TiMoAl4 (space group C2/m); EAM (force field) (remark: doubtful: it relaxed to a cell whose proportions differ from the given one's by over 8%); cell volume (24 atoms) 409.8 Å³; volume per atom 17.08 Å³
BaZnAsH (space group P3m1); GGA-PBEsol; cell volume (4 atoms) 79.39 Å³
CI3F (space group Pnma); PBEsol+D3(BJ); cell volume 558.3 Å³; number of formula units Z 4
In3GaTeSeS2 (space group Cm); PBEsol+D3(BJ); cell volume 429.7 Å³; number of formula units Z 2; volume per atom 26.85 Å³